Calculated properties

formula & symmetry & theory & result \\
\hline
calcium samarium nitride (CaSm$_3$N) & Pm$\bar{3}$m, no. 221 & r2SCAN & mass density 6.23 g/cm3; ΔE vs. competing phases 170 meV per atom; N(E$_F$) 0.93 per eV per atom \\
barium thallium oxide (Ba$_3$TlO) & Pm$\bar{3}$m, no. 221 & PBE & mass density 6.22 g/cm3; ΔE vs. competing phases -6 meV per atom; cohesive energy per atom 3.36 eV per atom; N(E$_F$) 1.20 per eV per atom \\
K2Zr2S5 & C2/m & r2SCAN+rVV10 & mass density 2.93 g/cm3; ΔE vs. competing phases 3 meV per atom; cohesive energy per atom 5.00 eV per atom \\
Sr$_3$N$_2$(CN$_2$)$_2$ & P$\bar{1}$, no. 2 & r2SCAN & mass density 3.50 g/cm3; cohesive energy per atom 5.33 eV per atom \\